Calculated properties

LaF3 in P-3c1 was studied in GW (G₀W₀@r2SCAN), where its calculated energy gap equals 11.82 eV. In experiments on it, the band gap is 9.7 eV.

Within r²SCAN, InCuPr in P-62m is found to have a room-temperature resistivity of 67.0 μΩ cm.

Within HSE, C on Si's site next to interstitial Co in diamond cubic Si in Fd-3m is found to have an ε(+1/0) − Ev of 0.53 eV and an Ec − ε(+1/0) of 0.61 eV.

W2Cr3Ge in R-3m was studied in r²SCAN, where its Vzz(W) equals -9.82 ×10²¹ V/m², its electric field gradient asymmetry η at the tungsten nucleus equals 0.07, its Vzz(Cr) equals 5.38 ×10²¹ V/m², its electric field gradient asymmetry η at the chromium nucleus equals 0.51, its Cr quadrupolar coupling magnitude equals 19.5 MHz and its highest nuclear quadrupole resonance frequency of chromium equals 10.2 MHz.

UIn2Br4Cl2 in C2/m was studied in r2SCAN+U, where its width of the fully spin-polarized energy window below the VBM equals 0.33 eV and its absolute difference between majority- and minority-spin CBM energies equals 0.93 eV.

InAgBa2 in P4/mmm was studied in r²SCAN, where its real part of the dielectric constant at a wavelength of 633 nm equals -0.57 and its imaginary part of the relative permittivity at 633 nm equals 11.

Within r²SCAN, Y6CoPt2 in P21/c is found to have a ρλ along the worst axis of 34.1 ×10⁻¹⁶ Ω m².

Within PBEsol+DMFT, SnPd3 in Pmmn is found to have a calculated energy gap of 0.00 eV.

Within r²SCAN, Ir3WTi4 in I4/mmm is found to have a resistivity temperature coefficient α at 300 K of 0.36 % per K, a specific electrical resistance at 77 K of 5.4 μΩ cm, a resistivity of a 8 nm nanowire along the most favorable of the three axes at 300 K of 42 μΩ cm, a current-weighted carrier mean free path ℓ (300 K) of 5.1 nm, a Drude momentum relaxation time at 300 K of 9.6 fs and an electron thermal conductivity ke at 300 K (WF law) of 22 W m-1 K-1.

Within r2SCAN+rVV10, Rb3BS3 in P21/c is found to have a compression modulus of 18 GPa.

SnAlV4 in Cmmm was studied in r²SCAN, where its reflectivity for light of wavelength 450 nm equals 53 %, its reflectivity for light of wavelength 550 nm equals 54 %, its reflectivity for light of wavelength 633 nm equals 52 % and its reflectivity for light of wavelength 650 nm equals 53 %.

RuCoZrSc in P4mm was studied in r²SCAN, where its reflectivity for light of wavelength 450 nm equals 52 %, its reflectivity for light of wavelength 550 nm equals 48 %, its reflectivity for light of wavelength 633 nm equals 47 % and its reflectivity for light of wavelength 650 nm equals 47 %.

Mn2BiO5 in Pbam was studied in r2SCAN+U and HSE06, where its static dielectric constant equals 25.5.

AlSrIO6 in P-31c was studied in r²SCAN, where its shear modulus of elasticity equals 56 GPa and its Young's modulus E equals 144 GPa.

Within r²SCAN, In2AgCa8 in C2/m is found to have an ε2^inter(0.5 eV) of 49, an ε2^inter(0.75 eV) of 43, an ε2^inter(1 eV) of 33, an ε2^inter(1.25 eV) of 26, an ε2^inter(1.5 eV) of 20 and an ε2^inter(2 eV) of 11.

Electrons in C8H6CdClN3O3S in P2_1 was studied in HSE06 + spin-orbit coupling (remark: The electrons are so heavy that they may hop rather than move in bands, which the calculation assumes), where its thermoelectric power (TEP) at 600 K with doping of 1e+18 per cubic centimetre equals -783 μV K⁻¹, its thermoelectric power (TEP) at 600 K with doping of 1e+19 per cubic centimetre equals -585 μV K⁻¹, its thermoelectric power (TEP) at 600 K with doping of 1e+20 per cubic centimetre equals -386 μV K⁻¹ and its thermoelectric power (TEP) at 600 K with doping of 1e+21 per cubic centimetre equals -180 μV K⁻¹.

ScHfRuFe in F-43m was studied in HSE, where its second-order elastic constant C44 equals 83.45 GPa, its Poisson's ratio νH in the Hill approximation equals 0.255, its aggregate compressional wave velocity VP equals 5.467 km s⁻¹, its S-wave velocity of the polycrystalline material equals 3.136 km s⁻¹ and its Debye temperature from elastic constants equals 412.9 K.

Within r²SCAN, Ga2ZnPdMg in P2_1/m is found to have a free-carrier plasma frequency of 4.78 eV, a root-mean-square Fermi velocity of 8.19 ×10⁵ m/s, a resistivity–mean free path product (ρλ) of 19.0 ×10⁻¹⁶ Ω m², a minimum unscreened plasma frequency of 3.21 eV, a largest principal value of ωp of 5.48 eV and a ρλ product along the best axis of 15.3 ×10⁻¹⁶ Ω m².

Within r2SCAN with HSE06 band edges, a vanadium monovacancy (v_V) in VK3O3S in P2_1/m (remark: further charges may be stable) is found to have a ZPL position for hole capture by a center of charge 0 of 3.03 eV, an E_rel (h⁺ capture at q = 0) of 0.86 eV, an average phonon energy ⟨ħω⟩ for hole trapping at a defect of charge 0 of 72 meV, a HR factor S, lower limit (h⁺ capture, charge state 0) of 11.9, a ΔEb (classical, nonradiative hole capture, q = 0) of 1.38 eV and a vertical emission energy for radiative hole capture by the 0 state of 2.18 eV.

a bilayer with In2Se3-oct on top of Cu2WS4 was studied in r2SCAN+rVV10 with HSE06 band edges (remark: this method failed a lab check: barrier for holes), where its VBM of Cu2WS4 relative to In2Se3-oct equals 0.502 eV.

The (0001) face of Y2BaS3 in P-3m1 (terminated by half a layer of Ba over S) was studied in r²SCAN, where its mean tensile surface stress (τ11 + τ22)/2 equals 1.1 N/m.

Zn2NI in Pnma was studied in vdW-DF-cx, where its calculated energy gap equals 1.82 eV.

Within HSE, a Te monovacancy (V_Te) in BaGeTeO6 in P312 is found to have an ε(+3/+2) − Ev of 0.71 eV, an Ec − ε(+3/+2) of 4.32 eV, an ε(+2/+1) − Ev of 2.37 eV, an Ec − ε(+2/+1) of 2.65 eV, an ε(+1/0) − Ev of 2.38 eV and an Ec − ε(+1/0) of 2.64 eV.

Within r²SCAN, CuScSi in P6_3mc is found to have an unscreened plasma energy of the conduction electrons of 1.84 eV, a minimum unscreened plasma energy over polarizations of 1.19 eV, a lowest-energy plasmon of 15.87 eV, an absorptance averaged over the solar spectrum in the opaque limit of 48 %, a T_lum (film thickness 10 nm) of 18 % and a spectral width of the indefinite-permittivity range of 0.00 eV.

Ni3CoY2As4 in P-4m2 was studied in r²SCAN, where its average Bader volume of Y equals 15.0 Å^3, its average Bader volume of Co equals 13.4 Å^3, its average Bader volume of Ni equals 13.2 Å^3 and its average Bader volume of As equals 19.0 Å^3.

Within AK13, ZnMg2N2 in I4/mmm (12 GPa) is found to have a calculated energy gap of 0.67 eV.

Within r²SCAN, LaPtZn in P-62m is found to have a free-carrier plasma frequency of 3.70 eV, a root-mean-square Fermi velocity of 3.93 ×10⁵ m/s, a resistivity–mean free path product (ρλ) of 15.4 ×10⁻¹⁶ Ω m², a minimum unscreened plasma frequency of 3.25 eV, a largest principal value of ωp of 4.47 eV and a ρλ product along the best axis of 10.7 ×10⁻¹⁶ Ω m².

Hg2CdTe3 in Cmc2_1 was studied in Stillinger-Weber (force field), where its atomic volume equals 33.8 Å^3/atom.

CrMgGd2O6 in P-1 was studied in r2SCAN+U shifted to the HSE06 gap, where its n(589 nm) at 39° from the b axis equals 2.12, its n at 589 nm along the indicatrix axis 41° from the crystallographic c axis equals 2.29 and its refractive index n at 40° from [100] (λ = 589 nm) equals 2.33.

Within r²SCAN, Pd6Al2Ge in P42/mnm is found to have a per-atom electron population of the occupied Pd(4d) states of 9.3, an EF-referenced center of mass of the occupied Pd 4d partial DOS of -3.33 eV, a per-atom electron population of the occupied Al(3p) states of 2.1, an EF-referenced center of mass of the occupied Al 3p partial DOS of -3.89 eV, a per-atom electron population of the occupied Ge(4s) states of 1.3 and an EF-referenced center of mass of the occupied Ge 4s partial DOS of -9.87 eV.

Bi2CoO6 in P-31m (uniaxially strained by +2.4% along [0001], zero transverse strain) was studied in r²SCAN, where its lowest optical-branch frequency at the BZ center (negative for an imaginary mode) equals 37.78 1/cm.

Pt3HfS8 in P-3m1 ((0001) in-plane biaxial strain of -3%) was studied in HSE06+D3(BJ), where its lowest optical-branch frequency at the BZ center (negative for an imaginary mode) equals 27.65 1/cm.